{"compound": "cubic MgZrIrAl", "space_group": "F-43m, No. 216", "method": "PBEsol", "lowest zone-center optical phonon frequency (negative if imaginary) [cm-1]": 150.5, "average electronic part of the relative permittivity": 19.41, "αV/3 (300 K) [ppm/°C]": 9.324, "average Grüneisen parameter at 300 K": 1.827, "molar heat capacity at constant pressure and 300 K [J/(mol K)]": 91.72, "standard entropy at 298.15 K [J/(mol K)]": 114.40}
{"compound": "tetragonal Ba4Sn3O10", "space_group": "I4/mmm, No. 139", "method": "r2SCAN", "mean atomic volume Vat (T = 300 K) [Å^3/atom]": 15.24, "ρ(300 K) [g/cm3]": 6.83, "bulk modulus without zero-point or thermal effects [GPa]": 134, "bulk modulus at 0 K [GPa]": 130, "bulk modulus at 300 K [GPa]": 126, "constant-pressure heat capacity at 300 K [J/(mol K)]": 360}